Simulation summary

With r²SCAN+rVV10, we obtain for AmRbPo2 [R-3m] a size of the spin moment per americium atom with spin-orbit interaction included of 6.16 μB and a size of the spin moment per polonium atom with spin-orbit interaction included of 0.11 μB.

Calculations on TlAgNpSe3 [Cmcm] with r²SCAN+rVV10 yield a size of the spin moment per neptunium atom with spin-orbit interaction included of 2.93 μB.

With DFT (r2SCAN), we obtain for CaTl2Na3O6 [C2/m] a size of the spin moment per oxygen atom with spin-orbit interaction included of 0.16 μB and a total spin moment (SOC included) of 1.00 μB per formula unit.

With r²SCAN+U+rVV10, we obtain for CsTiI2Cl [Cmcm] a size of the spin moment per titanium atom with spin-orbit interaction included of 1.50 μB.

With DFT (r2SCAN), we obtain for CmAsS [P21/m] a size of the spin moment μS per curium atom with spin-orbit interaction included of 6.55 μB.

With r²SCAN+U+rVV10, we obtain for CrTl3K3Br8 [C2/m] a size of the spin moment per chromium atom with spin-orbit interaction included of 3.62 μB and a total spin moment (SOC included) of 4.00 μB per formula unit.

With DFT (r2SCAN), we obtain for AuNi2Fe [Pmmm] a size of the spin moment per iron atom with spin-orbit interaction included of 3.19 μB, a size of the spin moment per nickel atom with spin-orbit interaction included of 0.78 μB and a total spin moment (SOC included) of 4.53 μB per formula unit.

With DFT (r2SCAN), we obtain for Mn4TaSc [R3m] a size of the spin moment per scandium atom with spin-orbit interaction included of 0.27 μB, a size of the spin moment per tantalum atom with spin-orbit interaction included of 0.70 μB, a size of the spin moment per manganese atom with spin-orbit interaction included of 2.73 μB and a total spin moment (SOC included) of 4.19 μB per formula unit.

Calculations on CuPt3Mn [Cmcm] with DFT (r2SCAN) yield a size of the spin moment per manganese atom with spin-orbit interaction included of 3.91 μB.

With DFT (r2SCAN), we obtain for Fr2MnFeC6N6 [Fm-3m] a size of the spin moment per manganese atom with spin-orbit interaction included of 4.23 μB and a total spin moment (SOC included) of 5.00 μB per formula unit.

Calculations on Np3PbK4O12 [Im-3m] with r²SCAN+U yield a size of the spin moment per neptunium atom with spin-orbit interaction included of 0.90 μB.

Calculations on AuPd6Fe2 [C2/m] with DFT (r2SCAN) yield a size of the spin moment per iron atom with spin-orbit interaction included of 3.53 μB, a size of the spin moment per palladium atom with spin-orbit interaction included of 0.26 μB and a total spin moment (SOC included) of 8.41 μB per formula unit.

With r²SCAN+U+rVV10, we obtain for Ti2I3Cl3 [Amm2] a size of the spin moment per titanium atom with spin-orbit interaction included of 0.79 μB.

Calculations on FePdPt2 [R3m] with DFT (r2SCAN) yield a size of the spin moment per iron atom with spin-orbit interaction included of 3.27 μB, a size of the spin moment per palladium atom with spin-orbit interaction included of 0.27 μB, a size of the spin moment per platinum atom with spin-orbit interaction included of 0.34 μB and a total spin moment (SOC included) of 4.11 μB per formula unit.

Calculations on Pd3MnTe8 [C2/m] with r²SCAN+rVV10 yield a size of the spin moment per manganese atom with spin-orbit interaction included of 3.72 μB.

With r²SCAN+U, we obtain for PuNiNa2O6 [P21/c] a size of the spin moment per nickel atom with spin-orbit interaction included of 1.07 μB, a size of the spin moment per plutonium atom with spin-orbit interaction included of 1.21 μB and a total spin moment (SOC included) of 1.98 μB per formula unit.

With r²SCAN+U, we obtain for TaTiFeO6 [P42nm] a size of the spin moment per iron atom with spin-orbit interaction included of 4.02 μB.

Calculations on BiEu2Ba2SbO [I4mm] with r²SCAN+rVV10 yield a size of the spin moment per europium atom with spin-orbit interaction included of 6.65 μB and a total spin moment (SOC included) of 13.94 μB per formula unit.

With r²SCAN+U, we obtain for PuAg2Cl6 [P42/mnm] a size of the spin moment per plutonium atom with spin-orbit interaction included of 3.77 μB and a total spin moment (SOC included) of 3.85 μB per formula unit.

Calculations on Ru2RaO6 [P-31m] with DFT (r2SCAN) yield a size of the spin moment per ruthenium atom with spin-orbit interaction included of 1.37 μB.

With DFT (r2SCAN), we obtain for NpAl2 [Fd-3m] a size of the spin moment per neptunium atom with spin-orbit interaction included of 3.65 μB.

With DFT (r2SCAN), we obtain for HgAgGd2 [Fm-3m] a size of the spin moment per gadolinium atom with spin-orbit interaction included of 7.23 μB.

Calculations on Pt12Mn3Nb [P4/mmm] with DFT (r2SCAN) yield a size of the spin moment per manganese atom with spin-orbit interaction included of 4.10 μB.

With r²SCAN+U+rVV10, we obtain for VHfI6 [P-31m] a size of the spin moment per vanadium atom with spin-orbit interaction included of 2.60 μB.